First-principles data

Cs2SiTeSe2 (#12); r²SCAN+rVV10; energy above the ground-state hull: 0.0 meV/atom; E_coh per atom: 3.45 eV per atom; volumetric mass density: 4.16 g/cc; formation enthalpy with spin-orbit coupling: -1.072 eV per atom
Sn2Na2RbI7 (#44); r²SCAN+rVV10; energy above the ground-state hull: 36 meV/atom; E_coh per atom: 2.70 eV per atom; volumetric mass density: 4.30 g/cc; formation enthalpy with spin-orbit coupling: -0.997 eV per atom
AcAgSeS (R-3m); r²SCAN+rVV10; energy above the ground-state hull: 64 meV/atom; E_coh per atom: 4.76 eV per atom; volumetric mass density: 6.86 g/cc; formation enthalpy with spin-orbit coupling: -1.558 eV per atom
Bi4Po3S3 (#160); r²SCAN+rVV10; energy above the ground-state hull: 15 meV/atom; E_coh per atom: 2.97 eV per atom; volumetric mass density: 8.34 g/cc; formation enthalpy with spin-orbit coupling: -0.192 eV per atom
ZrSc2CaO6 (#146); r2SCAN meta-GGA; energy above the ground-state hull: 41 meV/atom; E_coh per atom: 6.97 eV per atom; volumetric mass density: 4.21 g/cc
KAg3MnC6N6 (#149); r2SCAN meta-GGA; energy above the ground-state hull: 298 meV/atom; E_coh per atom: 4.99 eV per atom; volumetric mass density: 2.93 g/cc
C6H4HgN4S2 (#15); r²SCAN+rVV10; energy above the ground-state hull: 305 meV/atom; E_coh per atom: 4.67 eV per atom; volumetric mass density: 2.93 g/cc; formation enthalpy with spin-orbit coupling: 0.140 eV per atom
Pd3Cs2Te4 (#69); r²SCAN+rVV10; energy above the ground-state hull: 0.0 meV/atom; E_coh per atom: 3.52 eV per atom; volumetric mass density: 6.18 g/cc; formation enthalpy with spin-orbit coupling: -0.745 eV per atom
NbFeNi2O6 (#146); r²SCAN+U; energy above the ground-state hull: 39 meV/atom; volumetric mass density: 5.75 g/cc
C6H4BrN3O4 (#14); r²SCAN+rVV10; energy above the ground-state hull: 548 meV/atom; E_coh per atom: 4.72 eV per atom; volumetric mass density: 2.19 g/cc
BeHg4Se5 (#82); r²SCAN+rVV10; energy above the ground-state hull: 35 meV/atom; E_coh per atom: 2.39 eV per atom; volumetric mass density: 7.72 g/cc; formation enthalpy with spin-orbit coupling: -0.367 eV per atom
KCN4HO5 (Cc); r2SCAN meta-GGA; energy above the ground-state hull: 408 meV/atom; E_coh per atom: 4.17 eV per atom; volumetric mass density: 2.14 g/cc
C12H10N2O5Pb (#9); r²SCAN+rVV10; energy above the ground-state hull: 186 meV/atom; E_coh per atom: 5.15 eV per atom; volumetric mass density: 2.45 g/cc; formation enthalpy with spin-orbit coupling: -0.376 eV per atom
YTeO3Cl (#62); r2SCAN meta-GGA; energy above the ground-state hull: 0.0 meV/atom; E_coh per atom: 5.04 eV per atom; volumetric mass density: 4.24 g/cc; formation enthalpy with spin-orbit coupling: -2.333 eV per atom
WNiCs2S4 (#70); r²SCAN+rVV10; energy above the ground-state hull: 0.0 meV/atom; E_coh per atom: 4.49 eV per atom; volumetric mass density: 4.65 g/cc; formation enthalpy with spin-orbit coupling: -1.083 eV per atom
AgLiKPS4 (#82); r2SCAN meta-GGA; energy above the ground-state hull: 0.0 meV/atom; E_coh per atom: 3.43 eV per atom; volumetric mass density: 2.95 g/cc